[PBEsol] Co3 Lu1 Sc1 Ti1 (space group C2/m): cell volume V = 349.9 Å³, number of atoms in the cell = 24
[PBEsol] Nb1 Ru6 Si4 W1 (space group I4/mmm): cell volume V (24 atoms) = 315.6 Å³
[GFN1-xTB (tight binding)] MgZnGa4O8 (space group F-43m): cell volume V = 634.1 Å³, number of formula units Z = 4
[PET-OMat-S (machine-learned potential)] Mo2 Ta1 Ti1 (space group Cmmm): cell volume V = 131.7 Å³, number of atoms in the cell = 8, volume per atom = 16.46 Å³
[PET-OMAD-S (machine-learned potential)] Be2 Mg1 N2 (space group P-3m1): cell volume V = 37.94 Å³, number of atoms in the cell = 5
[r2SCAN] Ge1 Ni3 S1 (space group Pmc2₁): cell volume V = 134.9 Å³, number of atoms in the cell = 10
[HSE06] ScPt5As (space group P4/mmm): cell volume V (7 atoms) = 112.4 Å³, volume per atom = 16.06 Å³
[LDA] Ag1 Mo1 Pt2 (space group P4/mmm): cell volume V = 60.20 Å³, number of formula units Z = 1
[r2SCAN+rVV10] Bi2 F2 O1 Sr2 Ti2 (space group I4/mmm): cell volume V = 359.9 Å³, number of atoms in the cell = 18
[r2SCAN+rVV10] rhombohedral Bi (space group R-3m): cell volume V (hexagonal axes) = 213.0 Å³, number of atoms in the cell = 6, volume per atom = 35.50 Å³
[LDA] C3 Pb2 Si3 Sn2 (space group R3m): cell volume V (hexagonal axes, Z = 3) = 530.6 Å³
[rVV10] As1 Ca1 Ge1 Ru2 (space group I4mm): cell volume V (Z = 2) = 188.6 Å³
[PBEsol] Bi1 Pd6 Te2 (space group I4mm): cell volume V (Z = 2) = 343.0 Å³
[HISS] Ru1 Ta7 (space group I4/mmm): cell volume V (Z = 2) = 276.9 Å³
[PBEsol] Al4 O12 Ti1 Zr2 (space group R-3): cell volume V (hexagonal axes) = 573.5 Å³, number of atoms in the cell = 57, volume per atom = 10.06 Å³
[PBEsol] Cd1 Hg1 Te2 (space group Pnma): cell volume V = 646.4 Å³, number of atoms in the cell = 16
[MACE-MPA-0 (machine-learned potential)] O6 Si1 Ti1 Zn2 (space group R3): cell volume V (hexagonal axes) = 289.8 Å³, number of formula units Z = 3, volume per atom = 9.659 Å³
[SevenNet-l3i5 (machine-learned potential)] Ag2 Cu3 In1 (space group Cm): cell volume V = 187.4 Å³, number of atoms in the cell = 12
[r2SCAN] Cr1 Cu6 O8 (space group Fm-3m): cell volume V (60 atoms) = 729.0 Å³
[r2SCAN+D3(BJ)] Bi2 Ga1 S6 Sb1 (space group R3m): cell volume V (hexagonal axes, 30 atoms) = 711.3 Å³
[PET-OMat-S (machine-learned potential)] Ga1 Mn4 Si3 Sr2 (space group Amm2): cell volume V = 366.9 Å³, number of atoms in the cell = 20
[r2SCAN] Bi2Re3O12 (space group Aea2): cell volume V (Z = 4) = 892.2 Å³
[r2SCAN+rVV10] K5CuPoO2 (space group P4/mmm): cell volume V = 258.4 Å³, number of formula units Z = 1
[PET-OMat-S (machine-learned potential)] Al4 Rh1 Ru3 (space group Im-3m): cell volume V (Z = 2) = 216.5 Å³